DFT results

formula	symmetry	case	theory	surface energy [J/m²]
CsSH(1 1 -1)	P2₁/m, no. 11	-	r²SCAN+rVV10	0.13
Bi4GeO7Te	Pmc21	(210) surface	r²SCAN	0.57